Computed values

## C4H8N2S4 in C2/m, monoclinic
r²SCAN+D3(BJ) results
volume of the unit cell (Z = 2): 494.6 Å³